Crystal	Space group	Functional	Volume of the conventional unit cell (16 atoms) [Å³]
AlGa3As4	Cm	PBEsol+D3	365.4